DFT results

According to r²SCAN, MnAu2 (I4/mmm) has a unit-cell volume (6 atoms) of 100.4 Å³. According to GGA-PBEsol, HgPb4Se5 (R-3m, no. 166) has a unit cell volume (hexagonal axes, 30 atoms) of 816.7 Å³. According to r²SCAN, Ga2In3P3Sb2 (R3m, no. 160) has a conventional cell volume (hexagonal axes) of 810.6 Å³ and a number of formula units Z of 3. At the r²SCAN level, Ni3ScY2Si3 (P-6m2, no. 187) shows a conventional cell volume of 151.5 Å³ and a number of formula units Z of 1. At the r²SCAN level, Ruddlesden–Popper La4Co3O10 (P21/c) shows a unit cell volume (Z = 2) of 416.8 Å³. At the r2SCAN+rVV10 level, C26H36N2O2 (P-1, no. 2) shows a unit cell volume (66 atoms) of 512.8 Å³ and a volume per atom of 7.770 Å³. According to GGA-PBEsol, In5Sb3Te3 (Pmm2, no. 25) has a unit-cell volume (11 atoms) of 390.6 Å³. According to PET-OMAD-S (machine-learned potential), Zn3AsCl3 (Pm) has a unit cell volume of 175.4 Å³ and a number of atoms in the cell of 7. At the r²SCAN level, Ni3Pt3Co (Imm2, no. 44) shows a cell volume of 180.1 Å³ and a number of atoms in the cell of 14. At the HSE level, Ni2PdMoGe2 (P4mm, no. 99) shows a volume of the unit cell (Z = 1) of 80.49 Å³ and a volume per atom of 13.41 Å³. According to r²SCAN, Zr2TaNi (P4/mmm) has a cell volume of 73.68 Å³ and a number of formula units Z of 1. At the r²SCAN level, Zn6Ni11Th2 (R-3m, no. 166) shows a conventional cell volume (hexagonal axes, Z = 3) of 769.5 Å³.